DFT results

r²SCAN+rVV10 predicts that MoNiP2 (P-3m1) has a V/N of 13.3 Å³ per atom. DFT-r2SCAN predicts that La6Ga2N (C2/m) has a V/N of 28.6 Å³ per atom. LDA+U predicts that CuBiO2 (Immm) has a V/N of 15.9 Å³ per atom. r²SCAN+rVV10 predicts that Zr2Hf2PtSe10 (P3m1) ([11-20] axis strained uniaxially by +1.5%) has a V/N of 24.9 Å³ per atom. PET-OMat-S (machine-learned potential) gives Sn3P4 (P-43m) a V/N of 25.8 Å³ per atom. r²SCAN+rVV10 gives Ba2SrLaSe4 (P2/m) a V/N of 32.1 Å³ per atom. DFT-HSE06 predicts that InGaPAs (P2221) has a V/N of 24.0 Å³ per atom. DFT-PBEsol predicts that CrRu2 (C2/m) (-2.4% (001) biaxial strain) has a V/N of 12.3 Å³ per atom. DFT-r2SCAN predicts that Y3Zr3TaN8 (R-3m) has a V/N of 13.5 Å³ per atom. DFT-PBEsol gives NaLiBr2 (P4/mmm) a V/N of 23.2 Å³ per atom. r²SCAN+rVV10 predicts that MgHg2Br6 (C2/m) has a V/N of 30.1 Å³ per atom. DFT-r2SCAN predicts that RaTiSi2O7 (P-1) has a V/N of 13.8 Å³ per atom. DFT-r2SCAN predicts that Rb3BO3 (P21/c) has a V/N of 19.2 Å³ per atom. DFT-r2SCAN gives a random alloy of Cu0.267Pd0.733RhO2 (R-3m) a V/N of 12.0 Å³ per atom. DFT-r2SCAN predicts that Ti5P3 (P63/mcm) has a V/N of 14.4 Å³ per atom. DFT-r2SCAN predicts that BiSn4PTe4 (R3m) has a V/N of 30.8 Å³ per atom. r²SCAN+rVV10 gives Rb2CrU2Se6 (C2/m) a V/N of 31.3 Å³ per atom. DFT-r2SCAN predicts that Au2Ga2Te3Se (C2) has a V/N of 28.7 Å³ per atom. DFT-r2SCAN predicts that Ni4Zn3Si (P4/mmm) has a V/N of 11.4 Å³ per atom. r²SCAN+rVV10 gives Fr2GeSe3 (C2/m) a V/N of 38.6 Å³ per atom. DFT-r2SCAN predicts that Au8Zn2Sn (C2/m) has a V/N of 17.6 Å³ per atom. DFT-PBEsol gives SnGeO4 (Cmmm) (-1.2% (100) biaxial strain) a V/N of 10.6 Å³ per atom. SCAN+rVV10 gives CaGa2Se2Te2 (Cccm) a V/N of 28.2 Å³ per atom. DFT-r2SCAN predicts that CdZnI4 (I41cd) has a V/N of 42.1 Å³ per atom.